formula, symmetry, case, theory, remark, result
In2SeS, R3m, -, HSE06 + spin-orbit coupling, -, intrinsic thermopower at 300 K with a scattering rate proportional to the density of states -367 uV/K; intrinsic thermopower at 600 K with a scattering rate proportional to the density of states -141 uV/K; intrinsic thermopower at 900 K with a scattering rate proportional to the density of states -58 uV/K
orthorhombic La3Rh4P4, "Immm, orthorhombic", -, DFT (r2SCAN), -, "unscreened plasma frequency 2.31 eV; rms band velocity at the Fermi level 3.22 ×10⁵ m/s; figure of merit ρ0λ 33.5 ×10⁻¹⁶ Ω m²; lowest free-carrier plasma energy 2.15 eV; ωp,max 2.42 eV; ρλ product along the best axis 28.2 ×10⁻¹⁶ Ω m²"
tetragonal Sr2Ag4ZnIn3, "P-4m2, tetragonal", -, DFT (r2SCAN), -, colour parameter L* 90; color coordinate a* -3; yellowness (b*) 7; C* 7
AgMg(110)/TiAl-terminated Ti3AlN(001) interface, -, -, r2SCAN+rVV10, -, ideal work of separation 2.19 J m⁻²; Wad (capped at 2γ_metal) 2.18 J m⁻²; contact angle (CA) 0 degrees; metal–substrate distance 2.39 Å
cubic CaYB12, "Fm-3m, cubic", -, DFT (r2SCAN), -, imaginary part of the interband dielectric function at 3 eV 5.0; imaginary part of the interband dielectric function at 5 eV 8.6
Rb3LaCl6, C2/m, -, HSE06+BSE, doubtful, binding energy E_bind of the lowest momentum-direct exciton 2.272 eV; photon energy of the first optically allowed exciton resonance 4.368 eV; refractive index n at 589 nm with electron-hole interaction 1.722
Mg2ZnIn8, P4/mmm, -, DFT (r2SCAN), -, imaginary part of the interband dielectric function at 3 eV 4.9; imaginary part of the interband dielectric function at 5 eV 1.1
double perovskite Sr2AlTaO6, Fm-3m, at 8 GPa, hybrid DFT (HSE06), -, calculated E_gap 5.27 eV
tetragonal PdSe, "P4_2/mbc, tetragonal", -, r2SCAN+rVV10, -, cohesive energy E_coh 3.95 eV atom⁻¹
monoclinic BaLaPd2, "P2_1/m, monoclinic", -, DFT (r2SCAN), -, "unscreened plasma frequency 3.70 eV; rms band velocity at the Fermi level 4.93 ×10⁵ m/s; figure of merit ρ0λ 18.4 ×10⁻¹⁶ Ω m²; lowest free-carrier plasma energy 3.16 eV; ωp,max 4.21 eV; ρλ product along the best axis 14.4 ×10⁻¹⁶ Ω m²"
Rb3TaTe2Se2, Fmm2, -, r2SCAN+rVV10, -, hole effective mass along the b axis 0.64 m₀; c-axis hole effective mass 1.1 m₀; hole effective mass along a 3.2 m₀
tetragonal Ti8GaC4, "I4/m, tetragonal", Te_i, DFT (r2SCAN), "with one Ga atom pushed out of its site, for that concentration alone, with the framework broken", binding energy Eb of one inserted Te atom -1.08 eV
(0 0 1)-oriented triclinic Ca2V2O7 surface, "P-1, triclinic", "terminated by O over O and CaO, from the bulk band edges", DFT (r2SCAN), -, valence band maximum below the vacuum level 7.12 eV
Zr2CS MAX phase, "P6_3/mmc, hexagonal", -, DFT (PBEsol), -, G 125 GPa; modulus of elasticity 305 GPa
monoclinic NiPd3Si4, "P2_1/m, monoclinic", -, DFT (r2SCAN), -, rms vibrational amplitude of nickel along a single axis at T = 298 K 0.076 Å; rms vibrational amplitude of palladium along a single axis at T = 298 K 0.073 Å; rms vibrational amplitude of silicon along a single axis at T = 298 K 0.077 Å
Ag4SSe, P4mm, "Hg substituting for Ag, 1 in 16", OFR2, -, net μ_spin per cell 0.926 Bohr magnetons; maximum site-projected spin moment 0.162 Bohr magnetons
CuAu8Ge2, C2/m, -, DFT (r2SCAN), -, reflectivity for light of wavelength 450 nm 61 %; reflectivity for light of wavelength 550 nm 66 %; reflectivity for light of wavelength 633 nm 69 %; reflectivity for light of wavelength 650 nm 69 %
cubic AlIn3N4, "P-43m, cubic", at the lattice parameters of ScIn3N4, hybrid DFT (HSE06), -, calculated E_gap 1.16 eV
Ni31Si12, P321, -, r2SCAN+rVV10, -, local spin moment on Ni 0.00 Bohr magnetons
(1 0 1)-oriented monoclinic C9H7AgBF4N7 surface, "P2_1/m, monoclinic", "terminated by 2 F over F, B, 4 H and 4 C, from the bulk band edges", r2SCAN+rVV10, -, CBM depth below vacuum 4.01 eV
Ta6WMo5, Immm, -, DFT (r2SCAN), -, bare Drude plasma energy 7.63 eV; smallest principal Drude plasma energy ħω_p 7.35 eV; lowest plasmon excitation energy 14.93 eV; plasmonic FOM (−Re ε/Im ε) at 633 nm 0.18; solar absorptance of an opaque sample 34 %; visible transmittance T_vis at a film thickness of 10 nm 27 %
hexagonal CaCuSb, "P-6m2, hexagonal", -, DFT (r2SCAN), -, total DOS at the Fermi energy calculated with SOC 0.15 per eV per atom
trigonal W2Mo2SeTe7, "P3m1, trigonal", -, DFT (LDA), doubtful: it includes the strain energy of another functional's geometry, heat of formation -0.18 eV atom⁻¹
(0001)-oriented trigonal Ni2RhTe6 surface, "P-31m, trigonal", terminated by 3 Te over Ni2Rh, r2SCAN+rVV10, -, work function φ 4.78 eV